DFT results

At the DFT-r2SCAN level, TiMo2N3 in P63/mmc shows a cell volume V of 118.0 Å³, a number of atoms in the cell of 12 and a volume per atom of 9.835 Å³.

At the r2SCAN+rVV10 level, Nd3TiAs5 in P63/mcm shows a unit cell volume (18 atoms) of 397.1 Å³ and a volume per atom of 22.06 Å³.

According to PET-OMAD-S (machine-learned potential), Sn5Ge6C in P3m1 has a cell volume of 307.5 Å³ and a number of formula units Z of 1.

According to DFT-r2SCAN, LiFeF4 in P-1 has a cell volume V of 198.2 Å³ and a number of atoms in the cell of 18.

According to DFT-r2SCAN, PdPtZn2 in P4/mmm has a unit-cell volume of 56.12 Å³ and a number of atoms in the cell of 4.

According to DFT-r2SCAN, Zr6Co4Si3Ge3 in Amm2 has a unit cell volume of 507.5 Å³ and a number of formula units Z of 2.

According to SevenNet-0 (machine-learned potential), Al5P4As in I-4 has a cell volume V of 426.6 Å³, a number of formula units Z of 2 and a volume per atom of 21.33 Å³.

At the DFT-PBEsol level, Ta3Mo13 in Pm-3m shows a cell volume V of 250.8 Å³ and a number of formula units Z of 1.

According to mBEEF, marcasite FeTe2 in Pnnm has a volume of the conventional unit cell (6 atoms) of 123.3 Å³.

According to MACE-MPA-0 (machine-learned potential), TiNi2Si6 in Immm has a cell volume of 254.2 Å³ and a number of formula units Z of 2.

At the DFT-PBEsol level, Sc2InYN4 in Cmmm shows a unit cell volume (16 atoms) of 197.8 Å³.

According to DFT-PBE, ordered Cd0.5Hg0.5S0.5Se0.5 in R3m has a unit cell volume (hexagonal axes, 12 atoms) of 342.6 Å³.

According to MACE-MPA-0 (machine-learned potential), NiVO4 in C2/m has a volume of the unit cell (24 atoms) of 281.8 Å³.

According to DFT-PBEsol, AgCu2SbTe4 in I-42m has a volume of the unit cell of 458.6 Å³ and a number of formula units Z of 2.

According to r2SCAN+rVV10, C3H11ClNOP in P-1 has a cell volume V of 347.4 Å³, a number of atoms in the cell of 36 and a volume per atom of 9.650 Å³.

At the CHGNet 0.3.0+D3(BJ) (machine-learned potential) level, zinc-blende CdTe in F-43m shows a volume of the unit cell (Z = 4) of 277.3 Å³.

According to DFT-PBE, aluminum antimonide in Pa-3 has a cell volume V of 445.2 Å³ and a number of formula units Z of 8.

According to MACE-MPA-0 (machine-learned potential), RuNiSi4 in P4/mmm (remark: doubtful: it relaxed to a cell whose proportions differ from the given one's by over 8%) has a unit cell volume of 86.15 Å³ and a number of formula units Z of 1.

According to DFT-r2SCAN, Tl3Te2 in P-3m1 has a unit cell volume of 184.2 Å³ and a number of formula units Z of 1.

At the DFT-r2SCAN level, HfMo7 in P4/mmm shows a unit cell volume of 129.5 Å³ and a number of formula units Z of 1.

At the DFT-r2SCAN level, BaGe2NbN5 in P21/c shows a unit cell volume (Z = 4) of 542.2 Å³.

According to PBE+D3(BJ), SnPtS4 in P2/m has a unit cell volume (Z = 1) of 120.4 Å³.

According to HISS, YCu4Ag in F-43m has a volume of the conventional unit cell (Z = 4) of 368.7 Å³.

At the DFT-r2SCAN level, HfCo4Si2 in P42/mnm shows a unit cell volume of 174.2 Å³ and a number of atoms in the cell of 14.